First-principles data

Hf₄Zr₂NbN₇ [C2/m] by MACE-MPA-0 (machine-learned potential) -> volume of the unit cell (28 atoms) 329.9 Å³, volume per atom 11.78 Å³
C₂₆H₃₄Cl₄NOPPd [P1] by r2SCAN+rVV10 -> volume of the unit cell 684.1 Å³, number of formula units Z 1
ordered In₀.₇₅Ga₀.₂₅N [I4̄2m] by r²SCAN -> unit cell volume (16 atoms) 230.9 Å³
Mo₂AsS₂ [P2₁/m] by r²SCAN -> cell volume (10 atoms) 172.5 Å³
PbMg₂O₃ [Immm] by HSE -> volume of the conventional unit cell (Z = 2) 149.3 Å³, volume per atom 12.44 Å³
HfNiZn5 [P4/mmm] by GGA-PBEsol -> unit cell volume (Z = 1) 105.6 Å³
Ga₆NPAs₄ [Pm] by r²SCAN -> unit-cell volume (12 atoms) 241.8 Å³
ordered W₀.₅Mo₀.₅O₃ [Amm2] by GGA-PBE -> unit cell volume 231.8 Å³, number of atoms in the cell 16
ordered Na₀.₈Li₀.₂I [R3̄m] by r²SCAN -> cell volume (hexagonal axes, 30 atoms) 967.0 Å³
TiRhCu [I4mm] by PET-OMat-S (machine-learned potential) -> cell volume V 84.49 Å³, number of formula units Z 2, volume per atom 14.08 Å³
L10 NiPt by MACE-MPA-0 (machine-learned potential) -> cell volume V (2 atoms) 26.79 Å³
rhombohedral LaCuO₃ by r2SCAN+D3(BJ) -> cell volume (hexagonal axes) 339.8 Å³, number of atoms in the cell 30, volume per atom 11.33 Å³